DFT results

With r²SCAN+U, we obtain for Lu₂Mn₂O₇ (space group Fd3̄m) a computed smallest direct band-gap energy E_g,dir of 1.81 eV. With r²SCAN+rVV10 shifted to the HSE06 gap, we obtain for ordered In₀.₅Al₀.₅Sb (space group I4̄2d) a refractive index at 589 nm (E ⊥ c) of 4.39 and a refractive index for 589 nm light polarised parallel to the c-axis of 4.34. Calculations on ZrCo₃ (space group R3̄m) with r²SCAN yield a product of resistivity and electron mean free path along the least favourable axis of 17.4 ×10⁻¹⁶ Ω m² and a transport spin polarization of 43 %. With PBEsol, we obtain for ordered Cs₀.₅Rb₀.₂₅K₀.₂₅CdSb (space group C2/m) (remark: doubtful: the gap is so narrow that the bands may be crossed or inverted) a computed band gap of 0.1 eV. With HSE06, we obtain for a phosphorus–vacancy defect pair (P(S)–V(Mo)) in 2H-moly disulfide (remark: P_S–v_Mo(-3) may not be converged; P_S–v_Mo can rearrange into a lower defect) a magnetic moment (q = -3) of 0 μB. With Boltzmann equation in PET-MAD, on a structure that the potential relaxed and DFT didn't, we obtain for Ac₂O₃ (actinium sesquioxide) (space group P3̄m1) (temperature: 300) an average lattice thermal conductivity at room temperature from the Boltzmann transport equation with a machine-learned potential of 5.87 W/(m·K), a largest principal value of the lattice thermal conductivity tensor at room temperature (machine learning interatomic potential, phonon BTE) of 6.52 W/(m·K), a smallest eigenvalue of κ_lat (ML potential, phonon BTE, T = 300 K) of 4.57 W/(m·K), a lattice thermal conductivity anisotropy ratio κ_max/κ_min at room temperature (BTE, machine-learned potential) of 1.43, a mean phonon thermal conductivity κ_ph at room temperature for isotopically pure material (Boltzmann transport, machine-learned force field) of 5.88 W/(m·K) and an average phonon linewidth-to-frequency ratio at room temperature from the Boltzmann transport equation with a machine-learned interatomic potential of 2.23 %. With r²SCAN, we obtain for fluorine substituting for oxygen in a-Sc₂O₃ (site-averaged) (remark: the same calculation in HSE06 failed its lab check; a learned potential made the glass) a charge-state transition level (+1/0) referenced to the VBM of 3.91 eV, a charge-state transition level (0/-1) referenced to the VBM of 4.09 eV and a charge-state transition level (+1/-1) referenced to the VBM of 4.00 eV. With r²SCAN+rVV10, we obtain for ScPSe₄ (space group P1̄) an E_form of -0.9 eV/atom. Calculations on a-Al-Y-Ti-O (cation ratio Al:Y:Ti = 74:15:11) with r²SCAN+rVV10 (remark: a learned potential made the glass) yield a ρ of 3.68 g/cm^3. Calculations on amorphous C70Si30 at 2.154 g/cm³ with r²SCAN+rVV10 (remark: a learned potential made the glass; this method failed its lab check; its conductivities tend to be low) yield a thermal conductivity at room temperature from Allen-Feldman theory of 0.988 W/(m·K) and a thermal diffusivity D at room temperature of 0.595 mm²/s. Calculations on Y4Sb3Te (space group Pmmm) with r²SCAN+rVV10 yield a NN Y–Sb separation of 3.04 angstrom and a NN Y–Te separation of 3.09 angstrom. Calculations on LiTlCrO₄ (space group P6₃) with r²SCAN yield an electron effective mass of 3.90 m_0. Calculations on BeSeO₃·H₂O (space group P2₁2₁2₁) with r²SCAN yield an average on-site force constant of Be of 255 N/m, an average on-site force constant of H of 243 N/m, an average on-site force constant of Se of 575 N/m and an average on-site force constant of O of 350 N/m. With r²SCAN+U, we obtain for TlV(SO₄)₂ (space group R3̄) a magnitude of m_s(V) with SOC of 1.58 μB and a total m_s (with SOC) of 2.00 μB per formula unit. With r²SCAN+rVV10 with HSE06 band edges, we obtain for P63/mmc MoSe2(0001) on Pm-3m PbTiO3(100) a hole barrier from MoSe₂ into PbTiO₃ of 0.858 eV and an electron barrier from PbTiO₃ into MoSe₂ of -0.447 eV. With r²SCAN, we obtain for Ba₅Hf₄O₁₃ (space group I4/mmm) (ε_[001] = -2%, uniaxial) a computed direct band gap of 4.225 eV. Calculations on NaMoO(P₂O₇) (space group P2₁2₁2₁) with r²SCAN+U yield a total magnetic moment per atom of 0.0 μ_B/atom. Calculations on Mg₂Ir₂Sn (space group Immm) with r²SCAN yield a DOS at the Fermi level of 0.42 per eV per atom. Calculations on IrTeSe₂ (space group P1) with r²SCAN yield a real part of the dielectric constant at a wavelength of 633 nm of 16 and an imaginary part of the relative permittivity at 633 nm of 14. Calculations on a (100) slab of Ca₂Pd₂Ge (space group Fdd2) (outermost layer Ge, subsurface CaPd) with r²SCAN yield a WF of 3.7 eV. With r²SCAN, we obtain for Hf₂RhZn (space group P4/mmm) a mean density of states in a window of roughly ±0.2 eV centred on E_F of 0.545 states/eV per atom and an average v_F of 4.526 10⁵ m/s. Calculations on ordered Sn₂.₅Ge₁.₅C (space group Cm) with r²SCAN yield an average distance from the Sn site to its first coordination shell of 2.267 angstrom. With r²SCAN, we obtain for Pd₄Pt₃Cu₂ (space group C2/m) an imaginary dielectric function ε_2 (interband only) at 3 eV of 11 and an imaginary dielectric function ε_2 (interband only) at 5 eV of 4.6. Calculations on K3SnF7 (space group Cm) with r²SCAN yield a NN Sn–F separation of 1.99 angstrom and a NN K–F separation of 2.53 angstrom. With r²SCAN+SOC, we obtain for free holes in Cs₂PtH₄ (space group P4₂/mnm) (remark: The holes are so heavy that they may hop rather than move in bands, which the calculation assumes) a peak relaxation-time-normalized power factor at room temperature of 4.0 ×10¹⁰ W/(m K² s), a peak relaxation-time-normalized power factor at 600 K of 3.0 ×10¹⁰ W/(m K² s) and a peak relaxation-time-normalized power factor at 900 K of 2.3 ×10¹⁰ W/(m K² s). With r²SCAN+U, we obtain for Mn₂AsO₆ (space group P321) a total magnetic moment per atom of 0.8 μ_B/atom. With r²SCAN+U, we obtain for NiInF6 (space group P-1) an electron effective mass of 7.00 m_0. With r²SCAN+rVV10, we obtain for PmPo (space group Fm3̄m) a C_abs/V of a small sphere in water (400–700 nm) of 18 μm²/μm³ and a C_abs/V of a small sphere in water (700–1350 nm) of 21 μm²/μm³. Calculations on AlTe (aluminium monotelluride) (space group P6₃/mmc) with r²SCAN+SOC (remark: The undoped crystal's own electrons and holes change the coefficient by 10 μV/K or more up to 10¹⁸ per cm³ at 900 K, and the second set's often at heavier doping and lower temperature too. Those values hang on the gap, and on giving electrons and holes the same relaxation time. r2SCAN usually makes a gap too narrow. HSE06 gives these bands a gap of 1.38 eV) yield a Seebeck coefficient at zero doping and 600 K with 1/τ(E) ∝ DOS(E) of 542 μV K⁻¹ and a Seebeck coefficient at zero doping and 900 K with 1/τ(E) ∝ DOS(E) of 371 μV K⁻¹. Calculations on CsSbTeO₆ (space group Imma) with r²SCAN+rVV10 yield a computed band gap of 1.7 eV. Calculations on AgPd₄O₅ (space group P4₂/m) with r²SCAN yield a shear modulus of 28 GPa and an elastic modulus of 78 GPa. With r²SCAN+rVV10, we obtain for LiSn2SbTe4 (space group P2/m) an electric field gradient V_zz at Li of 0.01 ×10²¹ V/m², an electric field gradient V_zz at Sb of -2.40 ×10²¹ V/m², a Sb-site field-gradient asymmetry parameter of 0.40, a magnitude of C_Q(Sb) of 31.5 MHz and a maximum antimony nuclear quadrupole resonance (NQR) frequency of 9.19 MHz.